Calculated properties

According to r²SCAN with independent particles and HSE06's gap, La3BiO6 in R-3 (gap: HSE06, wavelength: 589, thickness: 500) has a polarization anisotropy of the absorption onset of 0.32 eV, an α(589 nm) of 0.00 per μm, a maximum theoretical power conversion efficiency (PCE) of a solar absorber layer 500 nm thick of 0.0 %, an ion-clamped dielectric constant within the independent-particle approximation (IPA) of 4.37 and an Abbe number (ν_d) of 25.2. At the r²SCAN with independent particles and HSE06's gap level, ThTi₂O₆ (thorium titanium oxide) in C2/c (gap: HSE06, wavelength: 589, thickness: 500) shows a polarization anisotropy of the absorption onset of 0.04 eV, an α(589 nm) of 0.00 per μm, a maximum theoretical power conversion efficiency (PCE) of a solar absorber layer 500 nm thick of 0.0 %, an ion-clamped dielectric constant within the independent-particle approximation (IPA) of 4.76 and an Abbe number (ν_d) of 28.8. According to r²SCAN with independent particles and HSE06's gap, TiPo₃O₈ in Ia3̄ (gap: HSE06, wavelength: 589, thickness: 500) has a polarization anisotropy of the absorption onset of 0.00 eV, an α(589 nm) of 0.00 per μm, a maximum theoretical power conversion efficiency (PCE) of a solar absorber layer 500 nm thick of 0.0 %, an ion-clamped dielectric constant within the independent-particle approximation (IPA) of 5.60 and an Abbe number (ν_d) of 20.0. At the r²SCAN with independent particles and r²SCAN's gap level, LiPr2FeO6 in P21/c (gap: own, wavelength: 633, thickness: 200) shows a polarization anisotropy of the absorption onset of 0.19 eV, an α(633 nm) of 19.08 per μm, a maximum theoretical power conversion efficiency (PCE) of a solar absorber layer 200 nm thick of 25.3 % and an ion-clamped dielectric constant within the independent-particle approximation (IPA) of 7.36.